1. CoAlGe in Pnma: DFT-r2SCAN elastic stiffness constant C<sub>11</sub> 284 GPa, elastic stiffness constant C<sub>12</sub> 72.2 GPa, elastic stiffness constant C<sub>13</sub> 108 GPa, elastic stiffness constant C<sub>22</sub> 204 GPa, elastic stiffness constant C<sub>23</sub> 82.7 GPa, elastic stiffness constant C<sub>33</sub> 226 GPa
2. Ba<sub>3</sub>SrZn<sub>8</sub> in P3m1: DFT-r2SCAN elastic stiffness constant C<sub>11</sub> 50.9 GPa, elastic stiffness constant C<sub>12</sub> 18.3 GPa, elastic stiffness constant C<sub>13</sub> 20.5 GPa, elastic stiffness constant C<sub>33</sub> 95.9 GPa, elastic stiffness constant C<sub>44</sub> 16.8 GPa, elastic stiffness constant C<sub>14</sub> 0.4 GPa
3. Na6MnI2Br6 in Fm-3m: r²SCAN+U+rVV10 energy above the convex hull 33 meV atom⁻¹, volumetric mass density 3.50 g/cm³, formation energy per atom including spin-orbit coupling -1.570 eV/atom
4. TlPbRuCl6 in P-31c: r²SCAN+rVV10 energy above the convex hull 90 meV atom⁻¹, cohesive energy 3.29 eV/atom, volumetric mass density 4.58 g/cm³, formation energy per atom including spin-orbit coupling -1.004 eV/atom
5. NiTiSiO<sub>5</sub> in P1: r²SCAN+U V/N 10.4 Å³ per atom
6. CsAuSe<sub>3</sub>(110) slab in C2/c, 11.0 Å film: DFT (LDA) calculated band gap 1.42 eV
7. C<sub>11</sub>H<sub>13</sub>ClN<sub>2</sub>O in P-1: r²SCAN+rVV10 formation energy from the elements -0.17 eV/atom
8. CdZnS<sub>2</sub>(010) slab in Pmc2<sub>1</sub>, terminated by S over Zn, from the bulk band edges: DFT-r2SCAN conduction band minimum below the vacuum level 4.43 eV
9. hexagonal dicobalt germanide, double counting: fixed, bands: pbesol, kelvin: 600: PBEsol+DMFT at 600 K with a fixed double counting, paramagnetic DMFT-calculated electronic gap of the paramagnet 0.0 eV, mass enhancement m*/m from DFT+DMFT 1.72, γ<sub>DMFT</sub> per f.u. 15.2 mJ/(mol K²), max. long-lived local moment m<sub>z</sub> (DMFT, PM phase) 0.50 Bohr magnetons, highest DMFT-calculated instantaneous local moment along the quantization axis 1.49 Bohr magnetons [lab value: Co2Ge (hexagonal, P63/mmc): band gap = 0 eV (metallic, no gap)]
10. InAl2NP2 in Imm2: DFT-PBEsol (remark: without LO-TO splitting) highest-frequency Γ mode without LO–TO splitting 706 1/cm
11. Nb<sub>3</sub>Fe<sub>5</sub>Co<sub>3</sub>Al in P3m1: DFT-r2SCAN magnitude of the Al quadrupole coupling constant 0.643 MHz, Al NQR frequency ν<sub>NQR</sub> (highest line) 0.193 MHz
12. chalcopyrite magnesium germanium phosphide, point defect P<sub>Ge</sub>, in the growth that favours it most: r²SCAN with HSE06 band edges defect formation energy at the valence band maximum (q = +1) -0.10 eV, defect formation energy at the valence band maximum (q = 0) 1.65 eV, defect formation energy at the valence band maximum (q = -1) 3.56 eV
13. AuHg<sub>2</sub>AlS<sub>4</sub> in I-42m, on the lattice of AgHg2AlS4: SCAN (remark: doubtful: the gap is so narrow that the bands may be crossed or inverted) calculated band gap 0.14 eV
14. MnCu<sub>4</sub>Zn in C2/m: DFT-r2SCAN ρλ along the worst axis 17.3 ×10⁻¹⁶ Ω m²
15. GaAs/Mg<sub>0.8125</sub>Cd<sub>0.1875</sub>S heterostructure, coherently strained to (110)-oriented Ge: HSE06 + spin-orbit coupling (remark: this method failed a lab check: barrier for electrons) conduction band lineup (Mg0.8125Cd0.1875S measured from GaAs) 0.279 eV
16. ScHf<sub>5</sub>N<sub>6</sub> in C2/m: DFT-r2SCAN Fermi-level density of states 0.28 per eV per atom
17. Al2GeTe in I-42d: HSE06 + spin-orbit coupling electrical conductivity per relaxation time σ/τ of the undoped material at 900 K 0.00098 ×10¹⁸ per Ω m s
18. Ba2FeNbO6 in P4/mmm, started as Cm: DFT-r2SCAN calculated band gap 0.00 eV
19. Hf<sub>3</sub>RhCo<sub>4</sub>Ir<sub>4</sub> in P2/m, on the lattice of Ti3RhCo4Ir4: PBEsol+DMFT highest long-lived on-site d-electron moment in the paramagnetic (PM) phase 0.370 Bohr magnetons, largest equal-time local magnetic moment of any d shell 1.489 Bohr magnetons, quasiparticle mass renormalisation 1.410
20. LaScS<sub>3</sub> in Pnma, holes in the valence band: HSE06 + spin-orbit coupling absolute Seebeck coefficient S(T = 600 K) at doping level N = 1e+18 cm⁻³ 554 μV/K, absolute Seebeck coefficient S(T = 600 K) at doping level N = 1e+19 cm⁻³ 358 μV/K, absolute Seebeck coefficient S(T = 600 K) at doping level N = 1e+20 cm⁻³ 187 μV/K, absolute Seebeck coefficient S(T = 600 K) at doping level N = 1e+21 cm⁻³ 86 μV/K
21. TlPSe2S in Immm: r²SCAN+rVV10 EFG V<sub>zz</sub> (S) -19.9 ×10²¹ V/m², η of the EFG at S 0.68, magnitude of the S quadrupole coupling constant 33.4 MHz, S NQR frequency ν<sub>NQR</sub> (highest line) 17.9 MHz
22. Y<sub>2</sub>C (diyttrium carbide) in Fd-3m, (001) face, 7.7 Å film: DFT-HSE06 (remark: doubtful: it includes the strain energy of another functional's geometry) γ<sub>surf</sub> 0.90 J/m2
23. Sr<sub>4</sub>SnI<sub>4</sub> in C2/m: r²SCAN+rVV10 CBM effective mass 0.41 m_0
24. ZnMnF<sub>6</sub> in R-3: r²SCAN+U 3d orbital population per Zn atom (occupied states) 9.9, normalized first moment of the occupied Zn 3d projected density of states about the VBM -2.46 eV, 3d orbital population per Mn atom (occupied states) 4.6, normalized first moment of the occupied Mn 3d projected density of states about the VBM -3.51 eV, 2p orbital population per F atom (occupied states) 5.6, normalized first moment of the occupied F 2p projected density of states about the VBM -2.22 eV